Simulation summary

| compound | space group | system | method | result |
|---|---|---|---|---|
| Mn₃Fe₅ | Cmmm | - | PBEsol+DMFT at 600 K with a fixed double counting | percentage of magnetic-ion-derived states at the poorer edge of the DMFT gap Eg, reported as 0 if Eg is zero or set by a wide band 0.00 %; mean long-time local moment on manganese in dynamical mean-field theory 2.77 μB |
| Al2Ti7O15 | C2/m | - | r2SCAN+DMFT at 600 K | percentage of magnetic-ion-derived states at the poorer edge of the DMFT gap Eg, reported as 0 if Eg is zero or set by a wide band 0.00 % |
| Li₂CrTi₃N₆ | Pm | double counting: following, bands: pbesol, kelvin: 600 | PBEsol+DMFT at 600 K | percentage of magnetic-ion-derived states at the poorer edge of the DMFT gap Eg, reported as 0 if Eg is zero or set by a wide band 52 % |
| YSc₂Fe₄Ni₂Si₆ | I4/mmm | double counting: fixed, bands: pbesol, kelvin: 600 | PBEsol+DMFT at 600 K with a fixed double counting | percentage of magnetic-ion-derived states at the poorer edge of the DMFT gap Eg, reported as 0 if Eg is zero or set by a wide band 0.00 % |
| MnCoCuGe₂ | Pmma | - | PBEsol+DMFT at 600 K with a fixed double counting | percentage of magnetic-ion-derived states at the poorer edge of the DMFT gap Eg, reported as 0 if Eg is zero or set by a wide band 0.00 % |
| Ti3TaC | C2/m | - | r2SCAN+DMFT at 600 K with a fixed double counting | percentage of magnetic-ion-derived states at the poorer edge of the DMFT gap Eg, reported as 0 if Eg is zero or set by a wide band 0.00 % |
| YRu₃Te₃O₁₈ | R32 | double counting: following, bands: pbesol, kelvin: 600 | PBEsol+DMFT at 600 K | percentage of magnetic-ion-derived states at the poorer edge of the DMFT gap Eg, reported as 0 if Eg is zero or set by a wide band 46 % |
| NaY₃Fe₄Sn₁₂ | Pm3̄n | double counting: fixed, bands: pbesol, kelvin: 600 | PBEsol+DMFT at 600 K with a fixed double counting | percentage of magnetic-ion-derived states at the poorer edge of the DMFT gap Eg, reported as 0 if Eg is zero or set by a wide band 0.00 % |
| YFe₂BeSi | I4mm | double counting: fixed, bands: r2scan, kelvin: 600 | r2SCAN+DMFT at 600 K with a fixed double counting | percentage of magnetic-ion-derived states at the poorer edge of the DMFT gap Eg, reported as 0 if Eg is zero or set by a wide band 0.00 % |
| TaMn | Pm3̄m | - | PBEsol+DMFT at 600 K with a fixed double counting | percentage of magnetic-ion-derived states at the poorer edge of the DMFT gap Eg, reported as 0 if Eg is zero or set by a wide band 0.00 %; mean long-time local moment on manganese in dynamical mean-field theory 0.06 μB |
| CoPd5ZnS2 | I-4m2 | double counting: fixed, bands: pbesol, kelvin: 600 | PBEsol+DMFT at 600 K with a fixed double counting | percentage of magnetic-ion-derived states at the poorer edge of the DMFT gap Eg, reported as 0 if Eg is zero or set by a wide band 0.00 % |
| Ti₂Fe₃Pt₃ | Pmmm | double counting: fixed, bands: r2scan, kelvin: 600 | r2SCAN+DMFT at 600 K with a fixed double counting | percentage of magnetic-ion-derived states at the poorer edge of the DMFT gap Eg, reported as 0 if Eg is zero or set by a wide band 0.00 % |